DFT results

Task: estimate the r²SCAN+rVV10 result for Cs3La2ScSe6 (C2/m).
Answer: electron occupation of the 5p subshell per cesium atom 6.0, centroid of the occupied Cs 5p PDOS (E_VBM = 0) -8.13 eV, electron occupation of the 5d subshell per lanthanum atom 1.7, electron occupation of the 4f subshell per lanthanum atom 0.2, centroid of the occupied La 4f PDOS (E_VBM = 0) -0.70 eV and electron occupation of the 3d subshell per scandium atom 1.5

Q: What does r²SCAN+rVV10 give for C₁₆H₁₂F₄N₂ (P2₁/c)?
A: The electron occupation of the 2p subshell per carbon atom is 2.7, the centroid of the occupied C 2p PDOS (E_VBM = 0) is -4.78 eV, the electron occupation of the 1s subshell per hydrogen atom is 0.7, the centroid of the occupied H 1s PDOS (E_VBM = 0) is -5.28 eV, the electron occupation of the 2p subshell per nitrogen atom is 3.6 and the centroid of the occupied N 2p PDOS (E_VBM = 0) is -2.66 eV.

Task: estimate the r²SCAN+rVV10 result for Tl₄YAc₃Te₈ (R3̄m).
Answer: electron occupation of the 6s subshell per thallium atom 1.9, centroid of the occupied Tl 6s PDOS (E_VBM = 0) -4.91 eV, electron occupation of the 6p subshell per thallium atom 1.0, electron occupation of the 4d subshell per yttrium atom 1.7, electron occupation of the 6d subshell per actinium atom 1.9 and electron occupation of the 5f subshell per actinium atom 0.4

Task: estimate the DFT-r2SCAN result for SrPdZn₂Si (Imm2).
Answer: electron occupation of the 4d subshell per palladium atom 9.5, centroid of the occupied Pd 4d PDOS (EF = 0) -3.28 eV, electron occupation of the 3d subshell per zinc atom 10, centroid of the occupied Zn 3d PDOS (EF = 0) -7.49 eV, electron occupation of the 3p subshell per silicon atom 3.8 and centroid of the occupied Si 3p PDOS (EF = 0) -2.78 eV

Q: What does DFT-r2SCAN give for WPt12Zn3 (P4/mmm)?
A: The electron occupation of the 5d subshell per tungsten atom is 4.8, the centroid of the occupied W 5d PDOS (EF = 0) is -4.16 eV, the electron occupation of the 5d subshell per platinum atom is 9.0, the centroid of the occupied Pt 5d PDOS (EF = 0) is -3.57 eV, the electron occupation of the 3d subshell per zinc atom is 10 and the centroid of the occupied Zn 3d PDOS (EF = 0) is -7.11 eV.

Task: estimate the DFT-r2SCAN result for RbPdCr2O8 (P-3).
Answer: electron occupation of the 4p subshell per rubidium atom 6.0, centroid of the occupied Rb 4p PDOS (E_VBM = 0) -9.16 eV, electron occupation of the 4d subshell per palladium atom 8.0, centroid of the occupied Pd 4d PDOS (E_VBM = 0) -3.65 eV, electron occupation of the 3d subshell per chromium atom 3.9 and centroid of the occupied Cr 3d PDOS (E_VBM = 0) -4.69 eV

Q: What does r²SCAN+U give for delafossite PdCrO₂?
A: The electron occupation of the 4d subshell per palladium atom is 8.9, the centroid of the occupied Pd 4d PDOS (EF = 0) is -2.43 eV, the electron occupation of the 3d subshell per chromium atom is 4.1, the centroid of the occupied Cr 3d PDOS (EF = 0) is -3.30 eV, the electron occupation of the 2p subshell per oxygen atom is 5.0 and the centroid of the occupied O 2p PDOS (EF = 0) is -5.18 eV.

Task: estimate the DFT-r2SCAN result for Ba₂Ag₂CoO₂Se₂ (I4/mmm).
Answer: electron occupation of the 4d subshell per silver atom 9.9, centroid of the occupied Ag 4d PDOS (E_VBM = 0) -3.70 eV, electron occupation of the 5p subshell per barium atom 5.9, centroid of the occupied Ba 5p PDOS (E_VBM = 0) -11.82 eV, electron occupation of the 3d subshell per cobalt atom 7.3 and centroid of the occupied Co 3d PDOS (E_VBM = 0) -2.26 eV

Task: estimate the DFT-r2SCAN result for CsAgGeF₆ (P312).
Answer: electron occupation of the 4p subshell per germanium atom 0.7, centroid of the occupied Ge 4p PDOS (E_VBM = 0) -5.68 eV, electron occupation of the 2p subshell per fluorine atom 5.6 and centroid of the occupied F 2p PDOS (E_VBM = 0) -3.78 eV

Task: estimate the DFT-r2SCAN result for Rb2PtNpO6 (I4/mmm).
Answer: electron occupation of the 4p subshell per rubidium atom 6.0, centroid of the occupied Rb 4p PDOS (EF = 0) -10.29 eV, electron occupation of the 5d subshell per platinum atom 7.7, centroid of the occupied Pt 5d PDOS (EF = 0) -3.57 eV, electron occupation of the 6d subshell per neptunium atom 1.8 and centroid of the occupied Np 6d PDOS (EF = 0) -4.64 eV

Task: estimate the DFT-r2SCAN result for Y7Pt5In6Ge3 (P-6).
Answer: electron occupation of the 5p subshell per indium atom 2.2, centroid of the occupied In 5p PDOS (EF = 0) -2.82 eV, electron occupation of the 4s subshell per germanium atom 1.3, centroid of the occupied Ge 4s PDOS (EF = 0) -8.98 eV, electron occupation of the 4p subshell per germanium atom 3.1 and centroid of the occupied Ge 4p PDOS (EF = 0) -2.83 eV

Q: What does DFT-r2SCAN give for HoSeF (Pnma)?
A: The electron occupation of the 5d subshell per holmium atom is 1.4, the centroid of the occupied Ho 5d PDOS (E_VBM = 0) is -3.77 eV, the electron occupation of the 4p subshell per selenium atom is 4.8, the centroid of the occupied Se 4p PDOS (E_VBM = 0) is -1.48 eV, the electron occupation of the 2p subshell per fluorine atom is 5.5 and the centroid of the occupied F 2p PDOS (E_VBM = 0) is -6.00 eV.

Q: What does DFT-r2SCAN give for Mn₂FeAl (Pmm2)?
A: The electron occupation of the 3d subshell per manganese atom is 5.7, the centroid of the occupied Mn 3d PDOS (EF = 0) is -2.91 eV, the electron occupation of the 3d subshell per iron atom is 6.9, the centroid of the occupied Fe 3d PDOS (EF = 0) is -2.33 eV, the electron occupation of the 3p subshell per aluminum atom is 2.7 and the centroid of the occupied Al 3p PDOS (EF = 0) is -3.69 eV.

Q: What does DFT-r2SCAN give for La₂ZnSi (Imm2)?
A: The electron occupation of the 3p subshell per silicon atom is 3.1 and the centroid of the occupied Si 3p PDOS (EF = 0) is -2.12 eV.

Q: What does DFT-r2SCAN give for K4Li2TiGe4O13 (P4nc)?
A: The electron occupation of the 3p subshell per potassium atom is 6.0, the centroid of the occupied K 3p PDOS (E_VBM = 0) is -11.33 eV, the electron occupation of the 3d subshell per titanium atom is 2.0, the centroid of the occupied Ti 3d PDOS (E_VBM = 0) is -2.13 eV, the electron occupation of the 4s subshell per germanium atom is 0.5 and the centroid of the occupied Ge 4s PDOS (E_VBM = 0) is -6.87 eV.

Task: estimate the DFT-r2SCAN result for Rb₃KBi₂O₅ (Cm).
Answer: electron occupation of the 6p subshell per bismuth atom 1.7, centroid of the occupied Bi 6p PDOS (E_VBM = 0) -2.45 eV, electron occupation of the 2p subshell per oxygen atom 5.1 and centroid of the occupied O 2p PDOS (E_VBM = 0) -1.24 eV

Task: estimate the DFT-r2SCAN result for SrLa₂Mn₆Ge₆ (I4/mmm).
Answer: electron occupation of the 5d subshell per lanthanum atom 2.2, centroid of the occupied La 5d PDOS (EF = 0) -2.79 eV, electron occupation of the 4f subshell per lanthanum atom 0.2, centroid of the occupied La 4f PDOS (EF = 0) -1.89 eV, electron occupation of the 3d subshell per manganese atom 5.6 and centroid of the occupied Mn 3d PDOS (EF = 0) -3.26 eV

Task: estimate the r²SCAN+rVV10 result for NiRhTe4 (P2/m).
Answer: electron occupation of the 5p subshell per tellurium atom 4.1 and centroid of the occupied Te 5p PDOS (EF = 0) -3.42 eV

Q: What does DFT-r2SCAN give for BaBeTh₂N₄ (Cmcm)?
A: The electron occupation of the 2p subshell per nitrogen atom is 4.1 and the centroid of the occupied N 2p PDOS (E_VBM = 0) is -1.64 eV.

Q: What does DFT-r2SCAN give for Pd7Au3Zn2 (Fmmm)?
A: The electron occupation of the 4d subshell per palladium atom is 9.4, the centroid of the occupied Pd 4d PDOS (EF = 0) is -2.31 eV, the electron occupation of the 5d subshell per gold atom is 9.7, the centroid of the occupied Au 5d PDOS (EF = 0) is -4.22 eV, the electron occupation of the 3d subshell per zinc atom is 10 and the centroid of the occupied Zn 3d PDOS (EF = 0) is -7.08 eV.

Task: estimate the DFT-r2SCAN result for Zr3Ti3Ga2Si (P-62m).
Answer: electron occupation of the 4d subshell per zirconium atom 3.1, centroid of the occupied Zr 4d PDOS (EF = 0) -1.29 eV, electron occupation of the 3d subshell per titanium atom 2.8, centroid of the occupied Ti 3d PDOS (EF = 0) -1.13 eV, electron occupation of the 4s subshell per gallium atom 1.2 and centroid of the occupied Ga 4s PDOS (EF = 0) -6.40 eV

Task: estimate the DFT-r2SCAN result for Ba₇Ge(BO₃)₆ (R3̄).
Answer: electron occupation of the 5p subshell per barium atom 5.9, centroid of the occupied Ba 5p PDOS (E_VBM = 0) -10.42 eV, electron occupation of the 4s subshell per germanium atom 0.6, centroid of the occupied Ge 4s PDOS (E_VBM = 0) -8.84 eV, electron occupation of the 4p subshell per germanium atom 1.1 and centroid of the occupied Ge 4p PDOS (E_VBM = 0) -5.88 eV

Q: What does DFT-r2SCAN give for LiSrRhF₆ (P312)?
A: The electron occupation of the 4d subshell per rhodium atom is 7.1, the centroid of the occupied Rh 4d PDOS (E_VBM = 0) is -1.76 eV, the electron occupation of the 2p subshell per fluorine atom is 5.7 and the centroid of the occupied F 2p PDOS (E_VBM = 0) is -4.16 eV.

Q: What does DFT-r2SCAN give for La3Pd4In2 (C2/m)?
A: The electron occupation of the 5s subshell per indium atom is 1.2, the centroid of the occupied In 5s PDOS (EF = 0) is -5.92 eV, the electron occupation of the 5p subshell per indium atom is 2.1 and the centroid of the occupied In 5p PDOS (EF = 0) is -2.21 eV.

Q: What does r²SCAN+rVV10 give for C19H8AuCl10Tl (P-1)?
A: The electron occupation of the 2p subshell per carbon atom is 3.0, the electron occupation of the 1s subshell per hydrogen atom is 0.7, the centroid of the occupied H 1s PDOS (E_VBM = 0) is -5.39 eV, the electron occupation of the 3p subshell per chlorine atom is 5.0 and the centroid of the occupied Cl 3p PDOS (E_VBM = 0) is -3.68 eV.

Q: What does DFT-r2SCAN give for Ni₇GeSb₂ (I4/mmm)?
A: The electron occupation of the 3d subshell per nickel atom is 8.9, the centroid of the occupied Ni 3d PDOS (EF = 0) is -1.99 eV, the electron occupation of the 4s subshell per germanium atom is 1.5, the centroid of the occupied Ge 4s PDOS (EF = 0) is -10.15 eV, the electron occupation of the 4p subshell per germanium atom is 3.2 and the centroid of the occupied Ge 4p PDOS (EF = 0) is -4.99 eV.

Q: What does r²SCAN+U+rVV10 give for CrP5O15 (Pc)?
A: The electron occupation of the 3d subshell per chromium atom is 4.0, the centroid of the occupied Cr 3d PDOS (E_VBM = 0) is -2.09 eV, the electron occupation of the 3p subshell per phosphorus atom is 1.1, the centroid of the occupied P 3p PDOS (E_VBM = 0) is -6.36 eV, the electron occupation of the 2p subshell per oxygen atom is 4.9 and the centroid of the occupied O 2p PDOS (E_VBM = 0) is -3.70 eV.

Task: estimate the DFT-r2SCAN result for HgSnGeO₅ (C2/c).
Answer: electron occupation of the 5d subshell per mercury atom 9.9, centroid of the occupied Hg 5d PDOS (E_VBM = 0) -4.55 eV, electron occupation of the 5s subshell per tin atom 0.6, centroid of the occupied Sn 5s PDOS (E_VBM = 0) -6.72 eV, electron occupation of the 5p subshell per tin atom 0.9 and centroid of the occupied Sn 5p PDOS (E_VBM = 0) -4.06 eV

Task: estimate the r²SCAN+rVV10 result for C₁₂H₁₂CdCl₂N₂ (C2/c).
Answer: electron occupation of the 2p subshell per carbon atom 2.8, centroid of the occupied C 2p PDOS (E_VBM = 0) -4.70 eV, electron occupation of the 3p subshell per chlorine atom 5.7 and centroid of the occupied Cl 3p PDOS (E_VBM = 0) -1.14 eV

Q: What does r²SCAN+rVV10 give for C₆H₅CuN₄O₂S (P2₁/c)?
A: The electron occupation of the 2p subshell per nitrogen atom is 3.2, the centroid of the occupied N 2p PDOS (E_VBM = 0) is -6.47 eV, the electron occupation of the 1s subshell per hydrogen atom is 0.5, the centroid of the occupied H 1s PDOS (E_VBM = 0) is -7.81 eV, the electron occupation of the 3p subshell per sulfur atom is 4.3 and the centroid of the occupied S 3p PDOS (E_VBM = 0) is -4.14 eV.

Task: estimate the DFT-r2SCAN result for La₆RhIrPt₂ (R3).
Answer: electron occupation of the 5d subshell per iridium atom 8.0, centroid of the occupied Ir 5d PDOS (EF = 0) -2.77 eV, electron occupation of the 5d subshell per platinum atom 8.9 and centroid of the occupied Pt 5d PDOS (EF = 0) -3.81 eV

Task: estimate the r²SCAN+rVV10 result for RbKAsCl₆ (P312).
Answer: electron occupation of the 4p subshell per arsenic atom 2.3, electron occupation of the 3p subshell per chlorine atom 5.5 and centroid of the occupied Cl 3p PDOS (E_VBM = 0) -2.05 eV